Computed values

Hf3TiAu4 (Fmm2) by hybrid DFT (HSE06) (remark: another spin order may be lower) → net magnetic moment 2.28 μB per formula unit
InSbSe (Pnma) by r2SCAN+rVV10 → net magnetic moment 0.00 μB per formula unit
K2Mn(SO4)2·2H2O (P-1) by MS2 (remark: in its own antiferromagnetic order) → net magnetic moment 0.00 μB per formula unit
lithium tetrathiophosphate (Li3PS4) (Pmc21) by DFT (r2SCAN) → net magnetic moment 0.00 μB per formula unit